Simulation summary

We ran HSE06 hybrid DFT on Fr4K2BiSb (P-6m2) and found that its calculated band gap is 0.31 eV.